Computed values

Crystal	Space group	Theory	Result
Cu2ZnSiSe2S2	P1	HSE06	volume of the conventional unit cell 158.9 Å³; number of atoms in the cell 8
rutile SnO2	P42/mnm	HSE06	volume of the conventional unit cell 72.10 Å³; number of formula units Z 2; volume per atom 12.02 Å³
SrAgSi3	I4mm	PET-MAD-S 1.6 (machine-learned potential)	volume of the conventional unit cell 197.2 Å³; number of atoms in the cell 10
ordered MgS0.5Te0.5	P3m1	SevenNet-0 (machine-learned potential)	volume of the conventional unit cell 113.6 Å³; number of atoms in the cell 4
hexagonal molybdenum phosphide	-	r2SCAN	volume of the conventional unit cell 28.84 Å³; number of formula units Z 1
KLu2CuO4	P-3m1	r2SCAN	volume of the conventional unit cell (8 atoms) 118.6 Å³; volume per atom 14.83 Å³
cubic perovskite strontium zirconate	-	r2SCAN	volume of the conventional unit cell 71.50 Å³; number of atoms in the cell 5
low quartz (silica)	-	PET-OMat-S (machine-learned potential)	volume of the conventional unit cell 119.6 Å³; number of atoms in the cell 9